skutterudite CoAs3 (Im-3) / PBEsol / unit cell volume (Z = 8): 541.4 Å³
AgCs3Te (P63/m, no. 176) / r2SCAN / unit cell volume: 491.9 Å³ / number of atoms in the cell: 10
defect chalcopyrite mercury gallium selenide / LAK / unit cell volume: 384.7 Å³ / number of atoms in the cell: 14
LuMn2O6H (Cm, no. 8) / r2SCAN / unit cell volume (Z = 2): 198.4 Å³ / volume per atom: 9.920 Å³
copper zinc tin sulfide (I-4, no. 82) / HSE06 / unit cell volume: 323.5 Å³ / number of atoms in the cell: 16 / volume per atom: 20.22 Å³
CdPdCl4 (P21/c) / r2SCAN+rVV10 / unit cell volume: 279.5 Å³ / number of atoms in the cell: 12
MgPdH (P4/mmm) / r2SCAN / unit cell volume: 35.43 Å³ / number of formula units Z: 1
ordered Rh5Si0.5Ge2.5 (Pm, no. 6) / r2SCAN / unit cell volume: 224.8 Å³ / number of atoms in the cell: 16 / volume per atom: 14.05 Å³
Al2GaMn2Ge (P4mm, no. 99) / MACE-MPA-0 (machine-learned potential) / unit cell volume: 89.66 Å³ / number of atoms in the cell: 6
GeSn6C (R3m, no. 160) / MACE-MPA-0 (machine-learned potential) / unit cell volume (hexagonal axes, Z = 3): 708.6 Å³
potassium hexabromoosmate(IV) (C2/m, no. 12) / r2SCAN+rVV10 / unit cell volume: 532.4 Å³ / number of formula units Z: 2
rutile SnO2 (P42/mnm) / SCAN / unit cell volume: 72.29 Å³ / number of atoms in the cell: 6
Ga8Cd15PbAg8S32 (P1, no. 1) / r2SCANh / unit cell volume (64 atoms): 1514 Å³
Zn8Ge (I4/mmm, no. 139) / HSE06 / unit cell volume (18 atoms): 282.6 Å³ / volume per atom: 15.70 Å³
Ca3AsF3 (Pm-3m, no. 221) / LDA / unit cell volume (7 atoms): 145.3 Å³
Sn2VO6B (P-1, no. 2) / r2SCAN+rVV10 / unit cell volume: 943.2 Å³ / number of atoms in the cell: 80
Al8Ir (I4/mmm, no. 139) / PBEsol / unit cell volume: 275.6 Å³ / number of formula units Z: 2
Hf18Si19 (P-4m2, no. 115) / LDA / unit cell volume (Z = 1): 605.0 Å³
Bi2S2Se (R3m, no. 160) / HSE06+D3(BJ) / unit cell volume (hexagonal axes): 382.1 Å³ / number of atoms in the cell: 15
CoIrSi4 (R-3m, no. 166) / SevenNet-l3i5 (machine-learned potential) / unit cell volume (hexagonal axes): 253.4 Å³ / number of atoms in the cell: 18 / volume per atom: 14.08 Å³
AlCuNi2 (Pmmm, no. 47) / optPBE-vdW / unit cell volume (Z = 1): 47.20 Å³ / volume per atom: 11.80 Å³
Zn2Cd3S4Se (R3m, no. 160) / AM05 / unit cell volume (hexagonal axes): 699.9 Å³ / number of formula units Z: 3
lithium peroxide (P-62m, no. 189) / PBEsol+D3 / unit cell volume: 95.11 Å³ / number of atoms in the cell: 12 / volume per atom: 7.926 Å³
Al3Fe2Ca (P4/mmm, no. 123) / LDA (remark: doubtful: it relaxed to a cell whose proportions differ from the given one's by over 8%) / unit cell volume: 86.66 Å³ / number of formula units Z: 1